{"formula": "β-WB", "sg": "Cmcm", "xc": "MACE-MPA-0 (machine-learned potential)", "cell volume (Z = 4) [Å³]": 83.53, "volume per atom [Å³]": 10.44}
{"formula": "C6H8As2O4S", "sg": "P21/m, #11", "xc": "HSE06+D3", "cell volume (42 atoms) [Å³]": 584.9}
{"formula": "Li9NTe3", "sg": "Pm-3m, #221", "xc": "WC", "cell volume [Å³]": 226.4, "number of formula units Z": 1, "volume per atom [Å³]": 17.42}
{"formula": "Li4CoAuIn2", "sg": "R3m, #160", "xc": "PBEsol", "cell volume (hexagonal axes, 24 atoms) [Å³]": 370.2}
{"formula": "Mg2Hg2S3Te", "sg": "Pmmm, #47", "xc": "TM", "cell volume [Å³]": 170.8, "number of formula units Z": 1}
{"formula": "ZnCrO4", "sg": "Cmcm, #63", "xc": "r2SCAN+rVV10", "cell volume [Å³]": 281.3, "number of atoms in the cell": 24}
{"formula": "Ca4Ag4Al", "sg": "I4/mmm", "xc": "PBEsol", "cell volume [Å³]": 459.0, "number of atoms in the cell": 18}
{"formula": "RbZnBe3F9", "sg": "P-6c2, #188", "xc": "r2SCAN", "cell volume (Z = 2) [Å³]": 373.2}
{"formula": "TiTaRu2", "sg": "Fm-3m, #225", "xc": "PBEsol", "cell volume [Å³]": 237.1, "number of formula units Z": 4, "volume per atom [Å³]": 14.82}
{"formula": "Mo2S2SeTe", "sg": "P3m1, #156", "xc": "LDA", "cell volume (6 atoms) [Å³]": 114.1, "volume per atom [Å³]": 19.01}
{"formula": "YRh2Al2", "sg": "Fmmm, #69", "xc": "r2SCAN", "cell volume [Å³]": 356.6, "number of formula units Z": 4}
{"formula": "BaPt2GeBi", "sg": "P21/m, #11", "xc": "r2SCAN", "cell volume (Z = 2) [Å³]": 235.0, "volume per atom [Å³]": 23.50}
{"formula": "NiOCl", "sg": "Pmmn, #59", "xc": "r2SCAN+U+rVV10", "cell volume (Z = 2) [Å³]": 88.44}
{"formula": "AgCuSe2", "sg": "P21/c, #14", "xc": "MACE-MPA-0 (machine-learned potential)", "cell volume (8 atoms) [Å³]": 170.3}
{"formula": "alpha-ZrCr2", "xc": "LDA", "cell volume (Z = 8) [Å³]": 340.3}
{"formula": "Nb5VN6", "sg": "P-6, #174", "xc": "SCAN", "cell volume [Å³]": 132.5, "number of atoms in the cell": 12}